Calculated properties

Crystal; Space group; Theory; Lowest optical phonon at the zone centre (negative if imaginary) [cm⁻¹]
Sc2Ag2Al; Cmmm; PET-OMat-S (machine-learned potential); 60.42